{"formula": "Y2HfFe9", "sg": "R-3m", "xc": "r²SCAN", "E above hull [meV atom⁻¹]": 95, "E_coh [eV per atom]": 4.70, "DOS at EF [per eV per atom]": 0.60, "bare linear specific-heat coefficient γb [mJ/(mol K²)]": 16.9, "mass per unit volume [g/cm³]": 7.86, "ΔEf with SOC [eV per atom]": 0.018}
{"formula": "tetragonal Pt₂ScSr", "sg": "P4/mmm, #123", "xc": "r²SCAN", "E above hull [meV atom⁻¹]": 50, "E_coh [eV per atom]": 5.36, "DOS at EF [per eV per atom]": 0.51, "bare linear specific-heat coefficient γb [mJ/(mol K²)]": 4.80, "mass per unit volume [g/cm³]": 10.39, "ΔEf with SOC [eV per atom]": -1.015}
{"formula": "tetragonal ZrMg₃Sc₁₂", "sg": "P4/mmm, #123", "xc": "r²SCAN", "E above hull [meV atom⁻¹]": 56, "E_coh [eV per atom]": 3.66, "DOS at EF [per eV per atom]": 0.91, "bare linear specific-heat coefficient γb [mJ/(mol K²)]": 34.4, "mass per unit volume [g/cm³]": 2.99}
{"formula": "amorphous SiO₁.₅₃N₀.₃₁₃", "xc": "r2SCAN+rVV10", "remark": "a learned potential made the glass; the cells have voids", "lattice vibrational entropy at 300 K [k_B per atom]": 1.55, "zero-point energy per atom [meV atom⁻¹]": 106}
{"formula": "hexagonal Nb₄B₂SnSe", "sg": "P6̄m2, #187", "xc": "PBEsol+DMFT", "Sommerfeld coefficient γ [mJ/(mol K²)]": 8.488}
{"formula": "orthorhombic UCoTlS₃", "sg": "Cmcm, #63", "xc": "r²SCAN", "E above hull [meV atom⁻¹]": 0.0, "E_coh [eV per atom]": 4.67, "DOS at EF [per eV per atom]": 0.26, "bare linear specific-heat coefficient γb [mJ/(mol K²)]": 3.72, "mass per unit volume [g/cm³]": 6.90, "ΔEf with SOC [eV per atom]": -1.136}
{"formula": "triclinic AuCu₃S₂", "sg": "P1, #1", "xc": "r²SCAN", "constant-volume heat capacity (Cv, 50 K) [J/(mol K)]": 60.6, "constant-volume heat capacity (Cv, 100 K) [J/(mol K)]": 95.4, "constant-volume heat capacity (Cv, 200 K) [J/(mol K)]": 127.2, "constant-volume heat capacity (Cv, 298 K) [J/(mol K)]": 138.6, "constant-volume heat capacity (Cv, 600 K) [J/(mol K)]": 146.4, "constant-volume heat capacity (Cv, 1000 K) [J/(mol K)]": 148.8}
{"formula": "orthorhombic ordered Ba₁.₅Sr₁.₅Ge₂", "sg": "Amm2, #38", "xc": "r²SCAN", "E above hull [meV atom⁻¹]": 88, "E_coh [eV per atom]": 3.30, "DOS at EF [per eV per atom]": 0.84, "bare linear specific-heat coefficient γb [mJ/(mol K²)]": 9.85, "mass per unit volume [g/cm³]": 4.61}
{"formula": "tetragonal Al₄Co₂TaTi", "sg": "P4mm, #99", "xc": "PBEsol+DMFT", "Sommerfeld coefficient γ [mJ/(mol K²)]": 14.840}
{"formula": "cubic PdMoTi₂", "sg": "Fm3̄m, #225", "xc": "r²SCAN", "E above hull [meV atom⁻¹]": 33, "E_coh [eV per atom]": 5.17, "DOS at EF [per eV per atom]": 0.43, "bare linear specific-heat coefficient γb [mJ/(mol K²)]": 4.04, "mass per unit volume [g/cm³]": 8.05}
{"formula": "(SF3)(BF4)", "sg": "R3m", "xc": "a learned potential, harmonic, on a structure that the potential relaxed and DFT didn't", "ω_upper/ω_lower of the lowest phonon gap (MLIP, 1 if none)": 1.21, "MLIP zero-point energy E_ZPE [meV atom⁻¹]": 81.4, "vibrational entropy at 298 K by a learned potential [J/(mol K)]": 217.8}
{"formula": "monoclinic UB₄O₈", "sg": "C2/c, #15", "xc": "r2SCAN+U", "vibrational entropy S_vib at T = 50 K [J/(mol K)]": 8, "vibrational entropy S_vib at T = 100 K [J/(mol K)]": 27, "vibrational entropy S_vib at T = 200 K [J/(mol K)]": 81, "vibrational entropy S_vib at T = 298 K [J/(mol K)]": 135, "vibrational entropy S_vib at T = 600 K [J/(mol K)]": 289, "vibrational entropy S_vib at T = 1000 K [J/(mol K)]": 433}
{"formula": "orthorhombic dilanthanum trisulfide (La₂S₃)", "sg": "Pnma, #62", "xc": "r2SCAN+rVV10", "vibrational entropy S_vib at T = 50 K [J/(mol K)]": 15.5, "vibrational entropy S_vib at T = 100 K [J/(mol K)]": 53.0, "vibrational entropy S_vib at T = 200 K [J/(mol K)]": 118.0, "vibrational entropy S_vib at T = 298 K [J/(mol K)]": 163.0, "vibrational entropy S_vib at T = 600 K [J/(mol K)]": 247.0, "vibrational entropy S_vib at T = 1000 K [J/(mol K)]": 310.0, "expt.": "standard entropy 165 J/(mol K) (rhomb, 298 K)"}
{"formula": "beta-anhydrous magnesium sulfate (MgSO4)", "xc": "r²SCAN", "constant-volume heat capacity (Cv, 50 K) [J/(mol K)]": 12.0, "constant-volume heat capacity (Cv, 100 K) [J/(mol K)]": 37.8, "constant-volume heat capacity (Cv, 200 K) [J/(mol K)]": 72.6, "constant-volume heat capacity (Cv, 298 K) [J/(mol K)]": 94.2, "constant-volume heat capacity (Cv, 600 K) [J/(mol K)]": 127.2, "constant-volume heat capacity (Cv, 1000 K) [J/(mol K)]": 140.4, "expt.": "MgSO4 (phase not stated): heat capacity 96.5 J/(mol K) (298 K)"}
{"formula": "(001)-oriented tetragonal CuTiSb surface", "sg": "I4/mmm, #139", "case": "slab thickness = 13.4 Å", "xc": "PBEsol+DMFT", "Sommerfeld coefficient γ [mJ/(mol K²)]": 6.729}
{"formula": "Na5VO5", "sg": "Pbcm", "xc": "r2SCAN, harmonic, at constant volume", "harmonic heat capacity CV at 298 K (r2SCAN) [J/(mol K)]": 224}
{"formula": "Pb2RuTaO6", "sg": "P4/mmm", "case": "+1% biaxial strain in the (110) plane", "xc": "PBEsol+DMFT", "Sommerfeld coefficient γ [mJ/(mol K²)]": 26.19}
{"formula": "Al6AsN5", "sg": "P31m", "xc": "r²SCAN", "directionally averaged linear coefficient of thermal expansion (CTE) at 300 K [×10⁻⁶ K⁻¹]": 3.701, "mode-averaged Grüneisen parameter at T = 300 K": 0.838, "heat capacity Cp at 300 K [J/(mol K)]": 200.5, "S at 298.15 K [J/(mol K)]": 155.0}
{"formula": "trigonal Ni₂CoSb₆", "sg": "P3̄1m, #162", "xc": "r²SCAN", "E above hull [meV atom⁻¹]": 59, "E_coh [eV per atom]": 3.38, "DOS at EF [per eV per atom]": 0.28, "bare linear specific-heat coefficient γb [mJ/(mol K²)]": 5.94, "mass per unit volume [g/cm³]": 8.05, "ΔEf with SOC [eV per atom]": -0.122}
{"formula": "hexagonal CoYP", "sg": "P6̄m2, #187", "xc": "r²SCAN", "E above hull [meV atom⁻¹]": 174, "E_coh [eV per atom]": 5.15, "DOS at EF [per eV per atom]": 0.65, "bare linear specific-heat coefficient γb [mJ/(mol K²)]": 4.56, "mass per unit volume [g/cm³]": 5.83}
{"formula": "orthorhombic ordered Ga₀.₂₅Al₀.₇₅N", "sg": "Pmn2₁, #31", "xc": "r²SCAN", "vibrational entropy S_vib at T = 50 K [J/(mol K)]": 0.4, "vibrational entropy S_vib at T = 100 K [J/(mol K)]": 3.2, "vibrational entropy S_vib at T = 200 K [J/(mol K)]": 12.4, "vibrational entropy S_vib at T = 298 K [J/(mol K)]": 22.8, "vibrational entropy S_vib at T = 600 K [J/(mol K)]": 49.4, "vibrational entropy S_vib at T = 1000 K [J/(mol K)]": 72.8}
{"formula": "orthorhombic RhLa₅Sb₂", "sg": "Pnma, #62", "xc": "r2SCAN+rVV10", "E above hull [meV atom⁻¹]": 0.0, "E_coh [eV per atom]": 5.11, "DOS at EF [per eV per atom]": 0.79, "bare linear specific-heat coefficient γb [mJ/(mol K²)]": 14.96, "mass per unit volume [g/cm³]": 7.00, "ΔEf with SOC [eV per atom]": -1.040}
{"formula": "Rh2AuIn2", "sg": "P4/mbm", "xc": "r²SCAN", "E above hull [meV atom⁻¹]": 95, "E_coh [eV per atom]": 4.14, "DOS at EF [per eV per atom]": 0.39, "bare linear specific-heat coefficient γb [mJ/(mol K²)]": 4.55, "mass per unit volume [g/cm³]": 11.97, "ΔEf with SOC [eV per atom]": -0.314}
{"formula": "orthorhombic NpAcPO₂", "sg": "Cmcm, #63", "xc": "r²SCAN", "E above hull [meV atom⁻¹]": 6, "E_coh [eV per atom]": 6.30, "DOS at EF [per eV per atom]": 0.007, "bare linear specific-heat coefficient γb [mJ/(mol K²)]": 0.080, "mass per unit volume [g/cm³]": 9.06, "ΔEf with SOC [eV per atom]": -2.914}
{"formula": "tetragonal ZnCuHfSc", "sg": "P4mm, #99", "xc": "r²SCAN", "E above hull [meV atom⁻¹]": 59, "E_coh [eV per atom]": 4.17, "DOS at EF [per eV per atom]": 0.84, "bare linear specific-heat coefficient γb [mJ/(mol K²)]": 7.92, "mass per unit volume [g/cm³]": 8.37, "ΔEf with SOC [eV per atom]": -0.234}
{"formula": "orthorhombic In₂Pt₂RhY₃Ge", "sg": "Amm2, #38", "xc": "r²SCAN", "E above hull [meV atom⁻¹]": 24, "E_coh [eV per atom]": 5.28, "DOS at EF [per eV per atom]": 0.57, "bare linear specific-heat coefficient γb [mJ/(mol K²)]": 12.15, "mass per unit volume [g/cm³]": 9.45, "ΔEf with SOC [eV per atom]": -1.068}
{"formula": "monoclinic Bi₂W₃O₁₆Te₂", "sg": "C2/c, #15", "xc": "r²SCAN", "constant-volume heat capacity (Cv, 50 K) [J/(mol K)]": 99, "constant-volume heat capacity (Cv, 100 K) [J/(mol K)]": 212, "constant-volume heat capacity (Cv, 200 K) [J/(mol K)]": 359, "constant-volume heat capacity (Cv, 298 K) [J/(mol K)]": 437, "constant-volume heat capacity (Cv, 600 K) [J/(mol K)]": 529, "constant-volume heat capacity (Cv, 1000 K) [J/(mol K)]": 557}
{"formula": "tetragonal strontium gallium sulfide (SrGa₂S₄)", "sg": "I422, #97", "xc": "r²SCAN", "vibrational entropy S_vib at T = 50 K [J/(mol K)]": 24.5, "vibrational entropy S_vib at T = 100 K [J/(mol K)]": 72.1, "vibrational entropy S_vib at T = 200 K [J/(mol K)]": 155.4, "vibrational entropy S_vib at T = 298 K [J/(mol K)]": 215.6, "vibrational entropy S_vib at T = 600 K [J/(mol K)]": 331.1, "vibrational entropy S_vib at T = 1000 K [J/(mol K)]": 418.6}
{"formula": "HfMnSi2", "sg": "Pbam", "xc": "r²SCAN", "E above hull [meV atom⁻¹]": 0.0, "E_coh [eV per atom]": 5.35, "DOS at EF [per eV per atom]": 0.23, "bare linear specific-heat coefficient γb [mJ/(mol K²)]": 2.20, "mass per unit volume [g/cm³]": 8.37, "ΔEf with SOC [eV per atom]": -0.615}
{"formula": "LaAu2GaSn", "sg": "P4/nmm", "xc": "r²SCAN", "E above hull [meV atom⁻¹]": 0.0, "E_coh [eV per atom]": 4.10, "DOS at EF [per eV per atom]": 0.35, "bare linear specific-heat coefficient γb [mJ/(mol K²)]": 4.10, "mass per unit volume [g/cm³]": 10.63, "ΔEf with SOC [eV per atom]": -0.745}
{"formula": "Cr8Co", "sg": "C2/m", "xc": "PBEsol+DMFT", "Sommerfeld coefficient γ [mJ/(mol K²)]": 56.817}
{"formula": "tetragonal AgCs₂F₄", "xc": "r²SCAN", "E above hull [meV atom⁻¹]": 12, "E_coh [eV per atom]": 3.42, "DOS at EF [per eV per atom]": 0.12, "bare linear specific-heat coefficient γb [mJ/(mol K²)]": 1.89, "mass per unit volume [g/cm³]": 5.11}